Computed values

SevenNet-l3i5 (machine-learned potential) predicts that Sr3Cu2Zn2As4 in P-3m1 (-1.2% biaxial strain in the (0001) plane) has a volume of 22.6 A^3/atom.